Simulation summary

Crystal  Symmetry  System  Theory  Result
lanthanum manganese gallium oxide LaMn3Ga4O12  Im-3, cubic  -  r2SCAN+U  incompressibility 212 GPa
TiNi4Ga3  P4/mmm  -  DFT-r2SCAN  ε1 at 633 nm 9.2; ε″(633 nm) 18
potassium cerium plutonium oxide K2CePuO6  Fm-3m, cubic  -  DFT-HSE06  calculated minimum direct band gap 2.42 eV
Fe0.125Nb1.875O5  C2/c, monoclinic  substitutionally disordered alloy  DFT-r2SCAN  volume per atom 11.9 Å3/atom
Ba4Ga2O7  P21/c  C on O's site, site 2a at 0 0 0  DFT-HSE06  (4+/2+) level relative to the valence band maximum 2.17 eV; (4+/2+) level's depth below the conduction band minimum 2.88 eV; (2+/1+) level relative to the valence band maximum 2.61 eV; (2+/1+) level's depth below the conduction band minimum 2.43 eV; (1−/2−) level relative to the valence band maximum 3.69 eV; (1−/2−) level's depth below the conduction band minimum 1.36 eV
Co5Ir intermetallic  P-3m1, trigonal  -  DFT-r2SCAN  enthalpy of formation 0.06 eV atom⁻¹
K6MgBr8  Fm-3m  at 300 K  r2SCAN+rVV10  frequency at 50% cumulative lattice thermal conductivity 39 1/cm; frequency at 90% cumulative lattice thermal conductivity 87 1/cm
Heusler Ru2MnGa (111)  Fm-3m, cubic  Ru-terminated, with Mn beneath  DFT-r2SCAN  vacuum work function 4.41 eV
Bi3InO7  C2221  -  DFT-r2SCAN  ⟨V_Bader⟩(Bi) 16.7 Å^3; ⟨V_Bader⟩(In) 12.0 Å^3; ⟨V_Bader⟩(O) 13.9 Å^3
V4Ni  C2/m  -  MACE-MPA-0 (machine-learned potential)  incompressibility 185 GPa
Ni2Cu3Zn4 intermetallic  C2/m, monoclinic  -  DFT-r2SCAN  electronic density of states at the Fermi level N(EF) 0.29 per eV per atom
chiolite-type Na5Fe3F14  P4/mnc, tetragonal  -  r2SCAN+U  d(log moment)/d(log volume) 0.00; K 44.5 GPa